Calculated properties

According to r2SCAN, PuYLi$_2$O$_6$ (space group R-3) has a calculated least direct gap of 2.18 eV and a calculated band gap with spin-orbit coupling of 1.69 eV.
According to HSE06, BeZn$_3$Te$_4$ (space group P-43m) has a calculated least direct gap of 2.81 eV.
According to HSE06, LaPS (space group Pnma) has a calculated least direct gap of 1.28 eV and a calculated band gap with spin-orbit coupling of 0.76 eV.
According to HSE06, Cs2TlCd2F7 (space group I4/mmm) has a calculated least direct gap of 6.10 eV, a calculated band gap with spin-orbit coupling of 5.67 eV and a calculated least direct gap with spin-orbit coupling of 5.87 eV.
At the HSE06 level, MgNa$_2$I$_2$Br$_2$ (space group Cmmm) shows a calculated least direct gap of 4.77 eV, a calculated band gap with spin-orbit coupling of 4.55 eV and a calculated least direct gap with spin-orbit coupling of 4.57 eV.
According to HSE06, Rh$_5$GaS$_8$ (space group F-43m) has a calculated least direct gap of 0.64 eV.
At the HSE06 level, ZnLiKO$_2$ (space group C2/m) shows a calculated least direct gap of 3.96 eV and a calculated band gap with spin-orbit coupling of 3.95 eV.
According to HSE06, B2 NaCl has a calculated least direct gap of 5.99 eV and a calculated band gap with spin-orbit coupling of 5.43 eV. When NaCl (Fm-3m) is measured, the band gap is 8.6 eV (298 K). When NaCl (phase not stated) is measured, the band gap is 8.5 eV (approximate, exciton absorption not clearly separated, optical absorption).